CsRbCd2SbAs (Imm2) by GGA-PBEsol → volume 32.3 Å^3/atom